Tl3Y5O12 [#148], gap: HSE06, wavelength: 589, thickness: 500 by r²SCAN with independent particles and HSE06's gap → spread in the absorption edge across light polarizations 0.01 eV, absorption coefficient at 589 nm 0.00 per μm, theoretical maximum solar cell efficiency for a film 500 nm thick 3.2 %, electronic contribution to the relative permittivity at the independent-particle level 4.24, Abbe no. 16.8
ZrP2O7 [#58], gap: HSE06, wavelength: 589, thickness: 500 by r²SCAN with independent particles and HSE06's gap → spread in the absorption edge across light polarizations 0.08 eV, absorption coefficient at 589 nm 0.00 per μm, theoretical maximum solar cell efficiency for a film 500 nm thick 0.0 %, electronic contribution to the relative permittivity at the independent-particle level 2.54, Abbe no. 48.6